NiZr2S4 (space group Cm, No. 8) by DFT (r2SCAN) -> Ni rms displacement from equilibrium along a, ⟨u_a²⟩^(1/2), at 298 K 0.085 Å, u_rms(Ni) along b at 298 K 0.083 Å, rms thermal displacement of Ni atoms parallel to c at 298 K 0.091 Å, Zr rms displacement from equilibrium along a, ⟨u_a²⟩^(1/2), at 298 K 0.084 Å, u_rms(Zr) along b at 298 K 0.072 Å, rms thermal displacement of Zr atoms parallel to c at 298 K 0.073 Å